Calculated properties

Q: What does r²SCAN shifted to the HSE06 gap give for ScGaS2 in No. 194?
A: The static index of refraction (electronic only) is 2.89, the high-frequency dielectric constant is 8.35, the refractive index n (λ = 589 nm) is 3.19, the double refraction at long wavelengths is 0.168, the 589 nm birefringence is 0.239 and the threshold energy for direct absorption of 1 per micrometer is 2.63 eV.

Q: What does r²SCAN give for the (111) surface of Mn3ZnB4 in Pmmm?
A: The E_vac − E_F is 4.79 eV.

Task: estimate the r²SCAN with HSE06 band edges result for an In3Ir gate on Al2O3 (remark: a learned potential made the glass; doubtful).
Answer: φ_Bp 4.453 eV

Q: What does r²SCAN give for YCdTl in P63mc?
A: The crystal density is 8.81 g/cm^3, the energy above the lowest-energy combination of other phases is -35 meV/atom and the density of states at the Fermi energy is 0.15 per eV per atom.

Task: estimate the HSE result for Fe2Ga in No. 140.
Answer: magnetization M 1.91 μB per atom

Q: What does r²SCAN+rVV10 give for Bi4In9Ga3S24 in No. 6?
A: The m_e* is 0.48 m_0.

Task: estimate the r²SCAN result for a randomly mixed alloy of Zn0.938Ni0.062O in No. 186.
Answer: heat of mixing 19.6 meV/atom, interaction parameter Ω 0.669 eV per shared site, total spin moment per atom 0.00 μB per atom, crystal density 5.70 g/cm^3 and departure of the cell volume from Vegard's law (positive if larger) 1.3 %

Task: estimate the r²SCAN+U result for Bi2CuFeO6 in R3.
Answer: atomic volume 12.1 A^3/atom

Q: What does r²SCAN give for the (001) face of eta-AuSn4 in No. 68 (outermost layer 2 Sn, subsurface Au)?
A: The outward shift δz of outer Sn atoms with respect to mid-slab is -0.16 angstrom.

Task: estimate the r²SCAN with HSE06 band edges result for interstitial Zn in ordered Cd0.2Zn0.8Se in No. 119 (remark: further charges may be stable).
Answer: E_ZPL (hole capture, initial charge 0) 1.69 eV, relaxation energy for hole capture in charge state 0 0.43 eV, mean phonon energy of the q → q + 1 hole-capture transition with q = 0 20 meV, lower limit of the Huang-Rhys parameter for hole capture at q = 0 22.0, crossing-point barrier for nonradiative multiphonon hole capture by the center in charge state 0 0.92 eV and photoluminescence peak energy for radiative recombination of a valence-band hole with the defect in charge state 0 1.26 eV

Q: What does r²SCAN give for Mg2Rh2B in Cmmm (remark: elastically unstable)?
A: The elastic stiffness C11 is 241 GPa, the elastic stiffness C12 is 70.9 GPa, the elastic stiffness C13 is 55.2 GPa, the elastic stiffness C22 is 195 GPa, the elastic stiffness C23 is 72.1 GPa and the elastic stiffness C33 is 287 GPa.

Q: What does r²SCAN give for BaAg2IrF8 in P2/m?
A: The atomic volume is 15.7 A^3/atom.

Task: estimate the r²SCAN result for Ti5FeSn3 in No. 57.
Answer: size of the spin moment per iron atom with spin-orbit interaction included 2.45 Bohr magnetons

Q: What does r²SCAN+rVV10 give for NaAuI6 in No. 2?
A: The band-gap shift per unit pressure is -43.3 meV/GPa, the calculated volume deformation potential of the band gap a_V is 0.30 eV, the calculated volume deformation potential of the minimum direct band gap is -0.37 eV and the bulk modulus is 7.0 GPa.

Task: estimate the r²SCAN result for substitutional Mo on the Cr site in LiMgPdSn-type CrFeCoGa (substitution level 1/8) (remark: doubtful).
Answer: energy of substitution 0.04 eV

Q: What does r²SCAN give for the (101) surface of EuCr2As2 in I4/mmm (ending in As over Cr)?
A: The outward shift δz of outer As atoms with respect to mid-slab is -0.01 angstrom.